Calculated properties

With DFT (PBEsol), we obtain for Co4RuMnSc2C2 (I4/mmm) a unit-cell volume of 224.3 Å³ and a number of atoms in the cell of 20. With r²SCAN+rVV10, we obtain for CsAgOsBr6 (P312) a unit-cell volume of 329.9 Å³, a number of formula units Z of 1 and a volume per atom of 36.66 Å³. With r2SCAN meta-GGA, we obtain for RuKCsO4 (P-3m1) a cell volume of 282.7 Å³, a number of formula units Z of 2 and a volume per atom of 20.19 Å³. Calculations on MoWNb (Fmm2) with r2SCAN meta-GGA yield a unit cell volume of 197.1 Å³, a number of atoms in the cell of 12 and a volume per atom of 16.42 Å³. Calculations on hafnium germanate (Cmmm) with r2SCAN meta-GGA yield a unit cell volume of 130.8 Å³ and a number of atoms in the cell of 12. Calculations on Al2In (I4/mmm) with HSE06 hybrid DFT (remark: doubtful: it relaxed to a cell whose proportions differ from the given one's by over 8%) yield a cell volume V (6 atoms) of 118.8 Å³ and a volume per atom of 19.80 Å³. Calculations on PdHBr6 (C2/m) with vdW-DF yield a unit cell volume (16 atoms) of 471.9 Å³. With PBEsol+D3(BJ)-ATM, we obtain for L10 IrV a unit cell volume (Z = 1) of 26.36 Å³ and a volume per atom of 13.18 Å³. Calculations on ZnMn2Sc3 (P4/mmm) with MACE-MPA-0 (machine-learned potential) yield a conventional cell volume (6 atoms) of 109.0 Å³. Calculations on Bi2PbAg2Ba2Te4 (R-3m) with r²SCANh yield a unit cell volume (hexagonal axes, Z = 3) of 1211 Å³ and a volume per atom of 36.70 Å³. Calculations on C12H14Cl2N2O8 (P-1) with r²SCAN+D3(BJ) yield a volume of the conventional unit cell (38 atoms) of 375.2 Å³. With r2SCAN meta-GGA, we obtain for Mg2GeSe4 (Pnma) a unit cell volume of 670.3 Å³ and a number of formula units Z of 4. With r²SCAN+U, we obtain for Fe2ScO5B (Pbam) a volume of the unit cell (Z = 4) of 378.4 Å³ and a volume per atom of 10.51 Å³. Calculations on WMo3S4Se4 (Cm) with MACE-MPA-0+D3(BJ) (machine-learned potential) yield a volume of the unit cell of 456.7 Å³ and a number of atoms in the cell of 24. Calculations on Si3S4 (I-4m2) with r²SCAN+rVV10 yield a cell volume (140 atoms) of 2919 Å³ and a volume per atom of 20.85 Å³. Calculations on SnInCuSe4 (Imma) with r2SCAN meta-GGA yield a cell volume V (Z = 4) of 677.6 Å³. Calculations on SiGe (Fmmm) with DFT (PBEsol) yield a volume of the unit cell (16 atoms) of 360.6 Å³. Calculations on WV2Mn3O9 (P6_3cm) with r2SCAN meta-GGA yield a volume of the unit cell (30 atoms) of 324.6 Å³. With SevenNet-0 (machine-learned potential), we obtain for NbTaAs2O10 (P4mm) a unit-cell volume of 189.1 Å³ and a number of atoms in the cell of 14. Calculations on RuGa2Al6 (P-62m) with HSE06 hybrid DFT yield a unit cell volume (Z = 1) of 143.6 Å³ and a volume per atom of 15.96 Å³. Calculations on Sr2EuAsCl3 (P4/mmm) with r²SCAN+rVV10 yield a unit cell volume (7 atoms) of 217.8 Å³ and a volume per atom of 31.12 Å³. Calculations on scandium nickel borocarbide (I4/mmm) with DFT (PBEsol) yield a unit cell volume of 118.5 Å³, a number of formula units Z of 2 and a volume per atom of 9.872 Å³. Calculations on bismuth selenochloride (P6_3mc) with PBEsol+D3(BJ) yield a unit-cell volume of 163.3 Å³ and a number of atoms in the cell of 6. With PET-OMat-S (machine-learned potential), we obtain for BaNi2As2 (P-3m1) a cell volume V (5 atoms) of 105.6 Å³.